Calculated properties

At the r2SCAN+rVV10 level, Sc8Se3S4 in C2/m shows an elongation of the equilibrium shape of 1.01, a flatness of the equilibrium shape of 1, a mean surface energy of the equilibrium shape of 0.794 J/m², a formation energy of a 5 nm particle of -1.715 eV per atom and a sphericity of the equilibrium shape of 0.81. At the r2SCAN+rVV10 level, LiTl3Pu2S6 in C2/m shows an energy above hull of 18 meV/atom, a cohesive energy of 4.15 eV/atom, a density of 7.15 g/cm³ and a formation energy with spin-orbit coupling of -1.246 eV/atom.